Simulation summary

DFT-r2SCAN predicts that Sr5Si3 (space group I4/mcm) has a mean Bader charge (Sr) of 1.26 e and a mean Bader charge (Si) of -2.10 e.

DFT-PBEsol predicts that dhcp palladium (space group P6_3/mmc) has an elastic constant C13 of 151.7 GPa, an elastic constant C33 of 306.2 GPa, an elastic constant C44 of 41.57 GPa, a Poisson's ratio (Hill average) of 0.390, a longitudinal speed of sound in a polycrystal of 4.730 km/s and a transverse speed of sound in a polycrystal of 2.008 km/s. As measured, Pd (Fm-3m) has a Poisson's ratio of 0.39 (296 K, annealed) and a longitudinal speed of sound of 4372 m/s (polycrystal, 293 K). As measured, Pd (fcc, Fm-3m) has a transverse speed of sound of 1900 m/s.

DFT-HSE06 gives Br on Se's site in rock-salt BaSe (space group Fm-3m) a transition level above valence band (+1/0) of 2.77 eV and a transition level below conduction band (+1/0) of 0.04 eV.

r2SCAN with spin–orbit coupling predicts that Cu2CdSiSe2S2 (space group Fmm2) (remark: The undoped crystal's own electrons and holes change the coefficient by 10 μV/K or more up to 10¹⁸ per cm³ at 900 K, and the second set's often at heavier doping and lower temperature too. Those values hang on the gap, and on giving electrons and holes the same relaxation time. r2SCAN usually makes a gap too narrow. HSE06 gives these bands a gap of 1.86 eV) has a undoped Seebeck coefficient (600 K) of -640 μV/K and a undoped Seebeck coefficient (900 K) of -422 μV/K.